Calculated properties

PBEsol run on tetragonal KMgBi in P4/nmm finished: E_f = -0.50 eV/atom
r2SCAN run on KCdTlCl6 in P312 finished: E_f = -1.38 eV/atom
rVV10 run on HfPt2Se6 in R-3 finished: E_f = -0.59 eV/atom
r²SCAN+SOC run on rhombohedral Na4RaP2 in R-3m finished: E_f = -0.63 eV/atom
r2SCAN run on BaRu2O5 in P3m1 finished: E_f = -1.69 eV/atom
PET-MAD-S 1.6 (machine-learned potential) run on rhombohedral ordered CdS0.4Se0.2Te0.4 in R-3m finished: E_f = -0.56 eV/atom
r²SCAN+rVV10 run on monoclinic NaTlLaCl5 in C2/c finished: E_f = -2.16 eV/atom
LDA run on orthorhombic NiCuAl in Imma (remark: doubtful: it includes the strain energy of another functional's geometry) finished: E_f = -0.23 eV/atom